{"compound": "Ca6ZrS8", "space_group": "Fm-3m", "method": "PET-OMat-S (machine-learned potential)", "lowest ω_opt(Γ) (< 0 if imaginary) [cm⁻¹]": 102.5}